Computed values

brownmillerite Sr2In2O5 [Ima2], electrons by HSE06 + SOC => Seebeck coefficient at 600 K and a carrier concentration of 1e+18 cm⁻³ -441 μV/K, Seebeck coefficient at 600 K and a carrier concentration of 1e+19 cm⁻³ -248 μV/K, Seebeck coefficient at 600 K and a carrier concentration of 1e+20 cm⁻³ -90 μV/K
Ca3B2S6 [C2/c], holes by r²SCAN + SOC => Seebeck coefficient at 600 K and a carrier concentration of 1e+18 cm⁻³ 702 μV/K, Seebeck coefficient at 600 K and a carrier concentration of 1e+19 cm⁻³ 503 μV/K, Seebeck coefficient at 600 K and a carrier concentration of 1e+20 cm⁻³ 304 μV/K, Seebeck coefficient at 600 K and a carrier concentration of 1e+21 cm⁻³ 109 μV/K
WGe₂ [Pnma], mobile holes (h⁺) by HSE06 + SOC => Seebeck coefficient at 600 K and a carrier concentration of 1e+18 cm⁻³ 8 μV/K, Seebeck coefficient at 600 K and a carrier concentration of 1e+19 cm⁻³ 8 μV/K, Seebeck coefficient at 600 K and a carrier concentration of 1e+20 cm⁻³ 13 μV/K, Seebeck coefficient at 600 K and a carrier concentration of 1e+21 cm⁻³ 36 μV/K
La₂O₂CN₂ [P-3m1], mobile holes (h⁺) by HSE06 + SOC => Seebeck coefficient at 600 K and a carrier concentration of 1e+18 cm⁻³ 852 μV/K, Seebeck coefficient at 600 K and a carrier concentration of 1e+19 cm⁻³ 654 μV/K, Seebeck coefficient at 600 K and a carrier concentration of 1e+20 cm⁻³ 455 μV/K, Seebeck coefficient at 600 K and a carrier concentration of 1e+21 cm⁻³ 255 μV/K
AuLi₃S₂ [Ibam], free carriers (electrons) by r²SCAN + SOC => Seebeck coefficient at 600 K and a carrier concentration of 1e+18 cm⁻³ -533 μV/K, Seebeck coefficient at 600 K and a carrier concentration of 1e+19 cm⁻³ -336 μV/K, Seebeck coefficient at 600 K and a carrier concentration of 1e+20 cm⁻³ -155 μV/K, Seebeck coefficient at 600 K and a carrier concentration of 1e+21 cm⁻³ -33 μV/K
Cu2MgGeTe4 [I-42m], electrons by HSE06 + SOC => Seebeck coefficient at 600 K and a carrier concentration of 1e+18 cm⁻³ -514 μV/K, Seebeck coefficient at 600 K and a carrier concentration of 1e+19 cm⁻³ -320 μV/K, Seebeck coefficient at 600 K and a carrier concentration of 1e+20 cm⁻³ -150 μV/K, Seebeck coefficient at 600 K and a carrier concentration of 1e+21 cm⁻³ -64 μV/K
C₂H₃CuN₄S [P2₁/c], free carriers (electrons) by r²SCAN + SOC (remark: The electrons are so heavy that they may hop rather than move in bands, which the calculation assumes) => Seebeck coefficient at 600 K and a carrier concentration of 1e+18 cm⁻³ -808 μV/K, Seebeck coefficient at 600 K and a carrier concentration of 1e+19 cm⁻³ -610 μV/K, Seebeck coefficient at 600 K and a carrier concentration of 1e+20 cm⁻³ -411 μV/K, Seebeck coefficient at 600 K and a carrier concentration of 1e+21 cm⁻³ -210 μV/K
K₂ZnN₄H₈ [P-1], free carriers (electrons) by HSE06 + SOC => Seebeck coefficient at 600 K and a carrier concentration of 1e+18 cm⁻³ -482 μV/K, Seebeck coefficient at 600 K and a carrier concentration of 1e+19 cm⁻³ -286 μV/K, Seebeck coefficient at 600 K and a carrier concentration of 1e+20 cm⁻³ -116 μV/K
Ta₂SnO₆ [C2/m], free carriers (electrons) by HSE06 + SOC => Seebeck coefficient at 600 K and a carrier concentration of 1e+18 cm⁻³ -689 μV/K, Seebeck coefficient at 600 K and a carrier concentration of 1e+19 cm⁻³ -491 μV/K, Seebeck coefficient at 600 K and a carrier concentration of 1e+20 cm⁻³ -296 μV/K, Seebeck coefficient at 600 K and a carrier concentration of 1e+21 cm⁻³ -125 μV/K
orthorhombic BaF₂, free carriers (electrons) by HSE06 + SOC => Seebeck coefficient at 600 K and a carrier concentration of 1e+18 cm⁻³ -580 μV/K, Seebeck coefficient at 600 K and a carrier concentration of 1e+19 cm⁻³ -383 μV/K, Seebeck coefficient at 600 K and a carrier concentration of 1e+20 cm⁻³ -196 μV/K, Seebeck coefficient at 600 K and a carrier concentration of 1e+21 cm⁻³ -61 μV/K
NdRbO₂ [R-3m], mobile holes (h⁺) by HSE06 => Seebeck coefficient at 600 K and a carrier concentration of 1e+18 cm⁻³ 894 μV/K, Seebeck coefficient at 600 K and a carrier concentration of 1e+19 cm⁻³ 695 μV/K, Seebeck coefficient at 600 K and a carrier concentration of 1e+20 cm⁻³ 497 μV/K, Seebeck coefficient at 600 K and a carrier concentration of 1e+21 cm⁻³ 300 μV/K
wolframite-type NbScO₄ [P2/c], free carriers (electrons) by HSE06 + SOC => Seebeck coefficient at 600 K and a carrier concentration of 1e+18 cm⁻³ -780 μV/K, Seebeck coefficient at 600 K and a carrier concentration of 1e+19 cm⁻³ -582 μV/K, Seebeck coefficient at 600 K and a carrier concentration of 1e+20 cm⁻³ -388 μV/K, Seebeck coefficient at 600 K and a carrier concentration of 1e+21 cm⁻³ -210 μV/K
ZnInAsSe [R3m], electrons by r²SCAN + SOC (remark: The undoped crystal's own electrons and holes change the coefficient by 10 μV/K or more up to 10¹⁸ per cm³ at 900 K, and the second set's often at heavier doping and lower temperature too. Those values hang on the gap, and on giving electrons and holes the same relaxation time. r2SCAN usually makes a gap too narrow. HSE06 gives these bands a gap of 0.90 eV) => Seebeck coefficient at 600 K and a carrier concentration of 1e+18 cm⁻³ -257 μV/K, Seebeck coefficient at 600 K and a carrier concentration of 1e+19 cm⁻³ -105 μV/K
GaInTeO₆ [P-31c], free carriers (electrons) by HSE06 + SOC => Seebeck coefficient at 600 K and a carrier concentration of 1e+18 cm⁻³ -411 μV/K, Seebeck coefficient at 600 K and a carrier concentration of 1e+19 cm⁻³ -220 μV/K, Seebeck coefficient at 600 K and a carrier concentration of 1e+20 cm⁻³ -73 μV/K
La₂Li₂Si₃ [Cmcm], free carriers (electrons) by HSE06 + SOC => Seebeck coefficient at 600 K and a carrier concentration of 1e+18 cm⁻³ -14 μV/K, Seebeck coefficient at 600 K and a carrier concentration of 1e+19 cm⁻³ -15 μV/K, Seebeck coefficient at 600 K and a carrier concentration of 1e+20 cm⁻³ -23 μV/K, Seebeck coefficient at 600 K and a carrier concentration of 1e+21 cm⁻³ -42 μV/K
CaBa₃Sb₂O₉ [C2/c], free carriers (electrons) by r²SCAN + SOC => Seebeck coefficient at 600 K and a carrier concentration of 1e+18 cm⁻³ -485 μV/K, Seebeck coefficient at 600 K and a carrier concentration of 1e+19 cm⁻³ -290 μV/K, Seebeck coefficient at 600 K and a carrier concentration of 1e+20 cm⁻³ -119 μV/K
Sc₂SrO₄ [Pnma], free carriers (electrons) by HSE06 + SOC => Seebeck coefficient at 600 K and a carrier concentration of 1e+18 cm⁻³ -570 μV/K, Seebeck coefficient at 600 K and a carrier concentration of 1e+19 cm⁻³ -373 μV/K, Seebeck coefficient at 600 K and a carrier concentration of 1e+20 cm⁻³ -186 μV/K, Seebeck coefficient at 600 K and a carrier concentration of 1e+21 cm⁻³ -54 μV/K
Ba₂NF [R-3m], free carriers (electrons) by HSE06 + SOC => Seebeck coefficient at 600 K and a carrier concentration of 1e+18 cm⁻³ -614 μV/K, Seebeck coefficient at 600 K and a carrier concentration of 1e+19 cm⁻³ -416 μV/K, Seebeck coefficient at 600 K and a carrier concentration of 1e+20 cm⁻³ -224 μV/K, Seebeck coefficient at 600 K and a carrier concentration of 1e+21 cm⁻³ -76 μV/K
K₄P₃ [Cmcm], free carriers (electrons) by HSE06 + SOC => Seebeck coefficient at 600 K and a carrier concentration of 1e+18 cm⁻³ 0 μV/K, Seebeck coefficient at 600 K and a carrier concentration of 1e+19 cm⁻³ 0 μV/K, Seebeck coefficient at 600 K and a carrier concentration of 1e+20 cm⁻³ 0 μV/K, Seebeck coefficient at 600 K and a carrier concentration of 1e+21 cm⁻³ 5 μV/K
In₂AsP [P-4m2], free carriers (electrons) by HSE06 + SOC => Seebeck coefficient at 600 K and a carrier concentration of 1e+18 cm⁻³ -229 μV/K, Seebeck coefficient at 600 K and a carrier concentration of 1e+19 cm⁻³ -86 μV/K
delafossite AgAlO2 [R-3m], holes by r²SCAN + SOC => Seebeck coefficient at 600 K and a carrier concentration of 1e+18 cm⁻³ 824 μV/K, Seebeck coefficient at 600 K and a carrier concentration of 1e+19 cm⁻³ 626 μV/K, Seebeck coefficient at 600 K and a carrier concentration of 1e+20 cm⁻³ 428 μV/K, Seebeck coefficient at 600 K and a carrier concentration of 1e+21 cm⁻³ 230 μV/K
AgLaBaTe₂Se [Cmcm], mobile holes (h⁺) by HSE06 + SOC => Seebeck coefficient at 600 K and a carrier concentration of 1e+18 cm⁻³ 572 μV/K, Seebeck coefficient at 600 K and a carrier concentration of 1e+19 cm⁻³ 376 μV/K, Seebeck coefficient at 600 K and a carrier concentration of 1e+20 cm⁻³ 193 μV/K, Seebeck coefficient at 600 K and a carrier concentration of 1e+21 cm⁻³ 60 μV/K
alpha′-Ga₂S₃ [Cc], mobile holes (h⁺) by r²SCAN + SOC => Seebeck coefficient at 600 K and a carrier concentration of 1e+18 cm⁻³ 714 μV/K, Seebeck coefficient at 600 K and a carrier concentration of 1e+19 cm⁻³ 516 μV/K, Seebeck coefficient at 600 K and a carrier concentration of 1e+20 cm⁻³ 320 μV/K, Seebeck coefficient at 600 K and a carrier concentration of 1e+21 cm⁻³ 134 μV/K
ScLiGeO₄ [Pnma], free carriers (electrons) by HSE06 + SOC => Seebeck coefficient at 600 K and a carrier concentration of 1e+18 cm⁻³ -511 μV/K, Seebeck coefficient at 600 K and a carrier concentration of 1e+19 cm⁻³ -316 μV/K, Seebeck coefficient at 600 K and a carrier concentration of 1e+20 cm⁻³ -139 μV/K, Seebeck coefficient at 600 K and a carrier concentration of 1e+21 cm⁻³ -38 μV/K